We ran r2SCAN+U on a (100) slab of β-manganese tetraborate (terminated by O over B, from the bulk band edges) and found that its surface electron affinity (EA) is 3.84 eV.

When Ga2SbP in I-42d is calculated with r2SCAN meta-GGA (remark: signs depend on the cell's orientation), the ionic part of the EO coefficient r41 is -0.61 pm/V and the ionic part of the EO coefficient r63 is -0.68 pm/V.